Computed values

According to HSE06, Na₃Nd₂HoSe₆ (#12) (remark: 4f levels left out) has a calculated band gap of 2.55 eV.
According to r²SCAN+rVV10, BaSm₂Te₄ (#62) (remark: 4f levels left out) has a rate of change of the band gap with pressure of -80.6 meV/GPa, a calculated band-gap deformation potential dE_g/d ln V of 3.29 eV, a calculated change in the smallest direct energy gap per unit volumetric strain of 3.29 eV and an inverse volume compressibility of 40.8 GPa.
According to r²SCAN, Hf₂FeRh (#123) has a V_zz at the Hf nucleus of -0.89 ×10²¹ V/m², a η_Q(Hf) of 0.00, a magnitude of C_Q(Hf) of 72.6 MHz, a highest nuclear quadrupole resonance frequency of hafnium of 15.6 MHz, a V_zz at the Fe nucleus of 1.82 ×10²¹ V/m² and a η_Q(Fe) of 0.00.
At the r²SCAN+rVV10 level, ThSbTe (P4/nmm) shows a ΔE_f of -1.23 eV atom⁻¹.